Formula, Space group, Theory, Result
Cd3Se4Zn, No. 215, r2SCAN+D3(BJ), cell volume V (8 atoms) 214.0 Å³; volume per atom 26.75 Å³
BiF6Rb, No. 84, DFT (r2SCAN), cell volume V (16 atoms) 301.4 Å³
Cr2FeB2, P4/mbm, DFT (r2SCAN), cell volume V 87.90 Å³; number of formula units Z 2
Ba6Lu6O42Rb8SnTe7, No. 148, DFT (r2SCAN), cell volume V (hexagonal axes) 2980 Å³; number of formula units Z 3
S2W, No. 6, DFT-PBE, cell volume V 389.3 Å³; number of formula units Z 6
ZrSiN2O, Cm, SevenNet-0 (machine-learned potential), cell volume V (20 atoms) 291.9 Å³
AlB2-type B2Nb, No. 191, DFT (r2SCAN), cell volume V (Z = 1) 27.66 Å³
CuInSe2, Pbam, r2SCAN+rVV10, cell volume V 1166 Å³; number of formula units Z 12; volume per atom 24.29 Å³
Gd4InAl3Ta2O16, P21, r2SCAN+rVV10, cell volume V (52 atoms) 628.7 Å³; volume per atom 12.09 Å³
Cl8H4N2S6, No. 5, r2SCAN+D4, cell volume V (40 atoms) 906.0 Å³
Li4N4NbY, No. 10, PET-OMat-S (machine-learned potential), cell volume V (Z = 1) 104.6 Å³; volume per atom 10.46 Å³
Bi2GeS4, R-3m, vdW-DF3-opt2, "cell volume V (hexagonal axes, Z = 3) 508.4 Å³"
In3AlSb4, P-43m, r2SCAN+rVV10, cell volume V (8 atoms) 260.4 Å³
AgMgPdSn, No. 216, PET-OMAD-S (machine-learned potential), cell volume V (Z = 4) 278.8 Å³; volume per atom 17.43 Å³
Pb6S2Te3Se, Cm, MACE-MPA-0 (machine-learned potential), cell volume V 764.3 Å³; number of formula units Z 2
Cs4BaU3O12, I-4m2, DFT (r2SCAN), cell volume V 822.8 Å³; number of atoms in the cell 40
Pd5Te, C2/m, PET-OMat-S (machine-learned potential), cell volume V 398.3 Å³; number of atoms in the cell 24
AuBiIn, No. 216, PET-OMat-S (machine-learned potential), cell volume V (12 atoms) 329.2 Å³
AlV, No. 123, DFT (r2SCAN), cell volume V 29.50 Å³; number of formula units Z 1
C4Mo3Sc, No. 221, DFT (r2SCAN), cell volume V 84.72 Å³; number of atoms in the cell 8; volume per atom 10.59 Å³
GeMg5Rh6, No. 71, DFT (r2SCAN), cell volume V 346.6 Å³; number of formula units Z 2
Ga4N3P, No. 8, DFT-PBEsol, cell volume V (Z = 2) 213.3 Å³
AlCdHf4In10, No. 99, r2SCAN+rVV10, cell volume V (16 atoms) 338.7 Å³
C2Cu3Pr, No. 191, PET-OMat-S (machine-learned potential), cell volume V 73.06 Å³; number of formula units Z 1